Computed values

## LuVN₂ [#194]
PET-MAD-S 1.6 (machine-learned potential) results
conventional cell volume: 84.46 Å³
number of atoms in the cell: 8

## MgGeN₂ [#122]
r2SCAN meta-GGA results
unit-cell volume: 189.1 Å³
number of formula units Z: 4

## langasite Ba₃Fe₃NbSi₂O₁₄
r²SCAN+U results
unit cell volume: 334.4 Å³
number of formula units Z: 1

## LaIrP [#109]
r²SCAN+SOC results
cell volume V (12 atoms): 247.5 Å³

## Ge₃C [#156]
DFT-LDA results
cell volume: 133.0 Å³
number of formula units Z: 2
volume per atom: 16.63 Å³

## NaK₂I₃ [#139]
DFT-LDA results
volume of the unit cell: 437.1 Å³
number of atoms in the cell: 12

## MgSe₂ [#58]
DFT (PBEsol) results
unit cell volume (6 atoms): 136.8 Å³

## Ta₃Re₂S [#129]
r²SCAN+rVV10 results
conventional cell volume: 194.0 Å³
number of formula units Z: 2

## TiVRuGa [#216]
r2SCAN meta-GGA results
volume of the conventional unit cell: 229.6 Å³
number of formula units Z: 4

## GeSiC2 [P-6m2]
r²SCAN+D3(BJ) results
cell volume V: 59.91 Å³
number of formula units Z: 1

## O3-NaNiO2 [R-3m]
CHGNet 0.3.0 (machine-learned potential) results
unit cell volume (hexagonal axes): 123.3 Å³
number of atoms in the cell: 12

## CaPbSe2 [P4/mmm]
DFT (PBEsol) results
unit cell volume: 108.1 Å³
number of formula units Z: 1

## In₂AlGaSe₄ [#121]
DFT (PBEsol) results
unit cell volume: 393.1 Å³
number of formula units Z: 2
volume per atom: 24.57 Å³

## CaYScO4 [Pnma]
r2SCAN meta-GGA results
unit cell volume: 351.4 Å³
number of atoms in the cell: 28

## Sc6NbAl3 [P21/m]
r2SCAN meta-GGA results
unit-cell volume: 413.8 Å³
number of atoms in the cell: 20

## MgCu3Zn2 [P4/mmm]
r2SCAN meta-GGA results
cell volume: 80.04 Å³
number of formula units Z: 1